At the DFT-r2SCAN level, LaRhIr2Ga4 (space group R-3m, rhombohedral) shows a volume-normalised absorption cross-section of a small spherical particle in water over 400–700 nm of 17 μm²/μm³ and a volume-normalised absorption cross-section of a small spherical particle in water over 700–1350 nm of 5.7 μm²/μm³.

According to DFT-HSE06, CoVSe3 (space group Ama2, orthorhombic) has a computed band-gap energy of 0.96 eV.

According to HSE06 + spin-orbit coupling, electrons in ScInSe2 (space group R-3m) has a Seebeck coefficient (1e+20 cm⁻³ doping, 900 K) of -326 μV K⁻¹ and a Seebeck coefficient (1e+21 cm⁻³ doping, 900 K) of -163 μV K⁻¹.

According to DFT-r2SCAN, MoPt4 (space group R-3m, rhombohedral) has a density of 19.04 g/cm3, a nearest-neighbor distance averaged over all atoms of 2.745 Å, an a-axis lattice constant of 2.773 Å, a c lattice constant of 34.42 Å and a ⟨dNN⟩ (Pt site, 12-fold coordination) of 2.795 Å.

According to DFT-r2SCAN, LaMo2SbO9 (space group C2/c, monoclinic) has a ΔE(VB1–VB2) of 0.00 eV.

According to r2SCAN+rVV10, RhInSb2 (space group Immm, orthorhombic) has a formation enthalpy of -0.31 eV per atom.

At the DFT-r2SCAN level, lacroixite (NaAl(PO4)F) shows an EFG tensor eigenvalue Vzz for Na of 1.57 ×10²¹ V/m², an EFG asymmetry parameter η at the Na site of 0.33, a magnitude of CQ(Na) of 3.94 MHz, a highest Na NQR frequency of 2.01 MHz, an EFG tensor eigenvalue Vzz for Al of 1.36 ×10²¹ V/m² and an EFG asymmetry parameter η at the Al site of 0.67.

According to DFT-r2SCAN, TbN (space group Fm-3m, cubic) (remark: without LO-TO splitting) has a highest Γ-point phonon frequency of 124 1/cm.